We ran PBE on CuInSnGeO6 in No. 146 and found that its cell volume (hexagonal axes, 30 atoms) is 361.4 Å³.

We ran Stillinger-Weber (force field) on HgZnSSe in P3m1 and found that its cell volume (16 atoms) is 380.3 Å³.

We ran PBEsol on HfPtIn5 in No. 123 and found that its cell volume is 152.0 Å³, its number of atoms in the cell is 7 and its volume per atom is 21.71 Å³.

When Y3ZrO in Pm-3m is calculated with PBEsol, the cell volume (5 atoms) is 108.8 Å³.

We ran MACE-MPA-0 (machine-learned potential) on SrPbHf2O6 in No. 125 and found that its cell volume (Z = 2) is 281.0 Å³ and its volume per atom is 14.05 Å³.

When Li3TaSe4 in No. 215 is calculated with r²SCAN+rVV10, the cell volume (8 atoms) is 236.5 Å³.

We ran PBE+U on In2Cr2O7 in No. 166 and found that its cell volume (hexagonal axes) is 744.5 Å³, its number of formula units Z is 6 and its volume per atom is 11.28 Å³.

When RbLiAg2Te2 in No. 164 is calculated with PBEsol, the cell volume is 160.7 Å³, the number of formula units Z is 1 and the volume per atom is 26.78 Å³.

When SiGe in No. 194 is calculated with PW91, the cell volume is 73.79 Å³ and the number of formula units Z is 2.

We ran PBEsol on Ba2TiSnO6 in No. 123 and found that its cell volume is 132.7 Å³ and its number of formula units Z is 1.

We ran PBEsol on SrCa3Ag in Pm-3m and found that its cell volume is 197.7 Å³, its number of atoms in the cell is 5 and its volume per atom is 39.53 Å³.

We ran PBEsol on Y5LiIn4 in No. 123 and found that its cell volume (10 atoms) is 252.1 Å³ and its volume per atom is 25.21 Å³.